Calculated properties

Within DFT (PBEsol), a (100)-oriented surface of orthorhombic Ga$_5$PSb$_4$ (Imm2) (d$_{slab}$ = 6.3 Å) (remark: doubtful: the gap is so narrow that the bands may be crossed or inverted) is found to have a computed min. direct gap of 0.253 eV.
triclinic MgSb$_4$O$_8$ (P-1) was studied in DFT (PBEsol), where its computed min. direct gap equals 1.957 eV.
CO2 (Pa-3) (at 4 GPa) was studied in DFT-LDA, where its computed min. direct gap equals 7.145 eV.
rhombohedral MgCd$_2$ZnSe$_4$ (R3m) was studied in r²SCAN+D4, where its computed min. direct gap equals 1.409 eV.